Computed values

Ni3Zn2Al [P4/mmm] by DFT-r2SCAN => NN Ni–Al separation 2.45 Å, NN Ni–Zn separation 2.48 Å
CoMo2S4 [C2/c] by DFT-r2SCAN => NN Co–S separation 2.35 Å, NN Mo–S separation 2.35 Å
HfPdCuIn [F-43m] by DFT-r2SCAN => NN Hf–Cu separation 2.80 Å, NN Hf–Pd separation 2.80 Å, NN Pd–In separation 2.80 Å
SmFe4P12 [Im-3] by DFT-r2SCAN => NN Fe–P separation 2.24 Å, NN Sm–P separation 2.98 Å